{"compound": "ordered GeSe0.75S0.25", "space_group": "P-1", "method": "r2SCAN+rVV10", "mass-specific isochoric heat capacity at 298 K [J/(g K)]": 0.339}